DFT results

Cu2MgSiS4 (space group Pmn21)
functional: r2SCAN
one-dimensional root-mean-square displacement of copper at 0 K: 5.3 pm
one-dimensional root-mean-square displacement of copper at 300 K: 12.2 pm

monoclinic MgSiAsP (space group Cc, #9)
functional: r2SCAN
one-dimensional root-mean-square displacement of arsenic at 0 K: 4.3 pm
one-dimensional root-mean-square displacement of arsenic at 300 K: 9.2 pm

tetragonal ordered Hf0.75Zr0.25O2 (space group I-42m, #121)
functional: r2SCAN
one-dimensional root-mean-square displacement of oxygen at 0 K: 5.5 pm
one-dimensional root-mean-square displacement of oxygen at 300 K: 8.5 pm
one-dimensional root-mean-square displacement of zirconium at 0 K: 3.3 pm
one-dimensional root-mean-square displacement of zirconium at 300 K: 6.7 pm
one-dimensional root-mean-square displacement of hafnium at 0 K: 2.9 pm
one-dimensional root-mean-square displacement of hafnium at 300 K: 6.8 pm

monoclinic cobalt diarsenide
functional: r2SCAN
remark: By 300 K the gap moves by over half of itself, which is too much for a theory of second order
one-dimensional root-mean-square displacement of cobalt at 0 K: 3.5 pm
one-dimensional root-mean-square displacement of cobalt at 300 K: 5.7 pm
one-dimensional root-mean-square displacement of arsenic at 0 K: 3.6 pm
one-dimensional root-mean-square displacement of arsenic at 300 K: 6.3 pm

zircon-type scandium orthophosphate
functional: r2SCAN
one-dimensional root-mean-square displacement of oxygen at 0 K: 5.4 pm
one-dimensional root-mean-square displacement of oxygen at 300 K: 7.5 pm
one-dimensional root-mean-square displacement of phosphorus at 0 K: 3.7 pm
one-dimensional root-mean-square displacement of phosphorus at 300 K: 5.5 pm
one-dimensional root-mean-square displacement of scandium at 0 K: 3.9 pm
one-dimensional root-mean-square displacement of scandium at 300 K: 6.0 pm